First-principles data

Compound; Space group; Theory; Result
HfAl₄C₄; P3̄m1, No. 164; PBEsol+SOC; "resistivity at 300 K with current parallel to a 39 uOhm cm; c-axis resistivity at 300 K 1800 uOhm cm"
Zr₅GeSb₃; P6₃/mcm, No. 193; r2SCAN meta-GGA; "resistivity at 300 K with current parallel to a 74 uOhm cm; c-axis resistivity at 300 K 40 uOhm cm"
Zr4InSnC2; P-6m2; r2SCAN meta-GGA; "resistivity at 300 K with current parallel to a 16 uOhm cm; c-axis resistivity at 300 K 44 uOhm cm"
WNiP; P-62m; r2SCAN meta-GGA; "resistivity at 300 K with current parallel to a 100 uOhm cm; c-axis resistivity at 300 K 110 uOhm cm"
MgNi₃Si₆; R3̄m, No. 166; r2SCAN meta-GGA; "resistivity at 300 K with current parallel to a 8.2 uOhm cm; c-axis resistivity at 300 K 13 uOhm cm"
HfZr2C3; P-3m1; PBEsol+SOC; "resistivity at 300 K with current parallel to a 15 uOhm cm; c-axis resistivity at 300 K 15 uOhm cm"
HoRuSi; Pnma, No. 62; r2SCAN meta-GGA; "resistivity at 300 K with current parallel to a 150 uOhm cm; b-axis resistivity at 300 K 46 uOhm cm; c-axis resistivity at 300 K 71 uOhm cm"
Sc₂MgGa₂; P4/mbm, No. 127; r2SCAN meta-GGA; "resistivity at 300 K with current parallel to a 50 uOhm cm; c-axis resistivity at 300 K 30 uOhm cm"